## TiMo2Ru (F-43m), at 9 GPa
r²SCAN results
lowest optical phonon frequency at Γ (imaginary shown as negative): 201.4 cm-1